LuAg2 (I4/mmm); revPBE; volume of the conventional unit cell 127.6 Å³; number of atoms in the cell 6; volume per atom 21.27 Å³
NiSi₃Ti (#65); r2SCAN+rVV10; unit-cell volume 281.1 Å³; number of formula units Z 4
Se₄SnSr₃ (#65); TM; unit cell volume 474.3 Å³; number of atoms in the cell 16
Ba₂MoS₄ (#139); PET-MAD-S 1.6 (machine-learned potential); unit cell volume (14 atoms) 346.5 Å³
AuCl₂Li (#13); r2SCAN; unit-cell volume (Z = 2) 168.9 Å³
Bi6MgO4(AsO4)4 (P-1); r2SCAN; unit cell volume (Z = 1) 444.2 Å³
B2 YZn (Pm-3m); PET-OMAD-S (machine-learned potential); volume of the unit cell 43.65 Å³; number of atoms in the cell 2; volume per atom 21.83 Å³
AsGaHRb (#186); HSE06; unit cell volume 185.7 Å³; number of atoms in the cell 8